| crystal | symmetry | system | theory | Seebeck coefficient with 10²¹ electrons per cm³ at 600 K from the bands alone [μV/K] | conductivity mass with 10²¹ electrons per cm³ at 600 K [mₑ] | complexity factor with 10²¹ electrons per cm³ at 600 K | peak power factor with electrons at 600 K for 10 fs [μW/(cm K²)] | peak power factor with electrons at 600 K for 10 fs along the best axis [μW/(cm K²)] | ratio of the best axis's peak power factor with electrons at 600 K to the worst axis's at that doping |
|---|---|---|---|---|---|---|---|---|---|
| Ti<sub>3</sub>Se<sub>2</sub>S<sub>4</sub> | #12 | temperature: 600, bands: hse06, doping: 21 | Boltzmann transport at a constant relaxation time (r²SCAN's bands fitted to HSE06's, with spin-orbit coupling) | -128 | 0.82 | 5.1 | 56.4 | 83.6 | 13.5 |